## K3Ag3P2 in R-3m
r2SCAN+rVV10 results
cell volume (hexagonal axes, Z = 3): 617.3 Å³

## V6O5F2 in R-3m
r2SCAN+U+rVV10 results
unit cell volume (hexagonal axes): 405.2 Å³
number of atoms in the cell: 39

## NiSi2 in Fm-3m
PET-MAD-S 1.6 (machine-learned potential) results
cell volume V (12 atoms): 154.8 Å³
volume per atom: 12.90 Å³

## Hf6PtIn2 in P-62m
r2SCAN results
cell volume V (9 atoms): 192.7 Å³

## trigonal CN<sub>2</sub>O<sub>2</sub>Y<sub>2</sub> in P-3m1
r2SCAN results
conventional cell volume: 97.42 Å³
number of atoms in the cell: 7

## CsCl-type AgMg
r2SCAN results
volume of the unit cell: 36.19 Å³
number of atoms in the cell: 2

## monoclinic S<sub>4</sub>SnThTl<sub>2</sub> in P2/m
PET-MAD-S 1.6 (machine-learned potential) results
unit cell volume: 224.6 Å³
number of formula units Z: 1
volume per atom: 28.07 Å³

## rhombohedral Cu<sub>3</sub>NbS<sub>3</sub>Se in R3m
HSE06 results
unit-cell volume (hexagonal axes): 526.4 Å³
number of formula units Z: 3
volume per atom: 21.93 Å³

## hexagonal SSeSn in P6<sub>3</sub>mc
r2SCAN+rVV10 results
conventional cell volume: 147.6 Å³
number of formula units Z: 2
volume per atom: 24.61 Å³

## Ge4Si3C in Pm
HSE06 results
unit cell volume (Z = 1): 149.1 Å³

## MgZnO2 in P3m1
PW91 results
unit cell volume (8 atoms): 98.45 Å³
volume per atom: 12.31 Å³

## tetragonal Ba<sub>2</sub>Br<sub>2</sub>MgS<sub>2</sub> in I4/mmm
r2SCAN+D3(BJ) results
conventional cell volume: 403.3 Å³
number of atoms in the cell: 14

## monoclinic LiS<sub>2</sub>Sb in C2/c
PET-MAD-S 1.6 (machine-learned potential) results
unit-cell volume: 345.0 Å³
number of formula units Z: 4

## rhombohedral Ga<sub>4</sub>N<sub>5</sub>Sc in R3m
r2SCAN results
unit-cell volume (hexagonal axes): 339.0 Å³
number of formula units Z: 3

## Li4IrN2 in Immm
r2SCAN results
unit-cell volume: 178.5 Å³
number of atoms in the cell: 14
volume per atom: 12.75 Å³

## cubic GeTe in Fm-3m
PBEsol results
cell volume V: 204.6 Å³
number of atoms in the cell: 8